First-principles data

crystal; symmetry; theory; result
PuMn2Tl3Se6; C2/m; r²SCAN+rVV10; "Tl 6s orbital occupancy per atom 1.8; centroid of the occupied Tl 6s PDOS (EF = 0) -4.88 eV; Tl 6p orbital occupancy per atom 1.0; Mn 3d orbital occupancy per atom 5.3; centroid of the occupied Mn 3d PDOS (EF = 0) -3.31 eV; Pu 6d orbital occupancy per atom 2.4"
Hg4STe3; R3m; Stillinger-Weber (force field); softest optical mode frequency at q = 0 (negative if unstable) 26.81 1/cm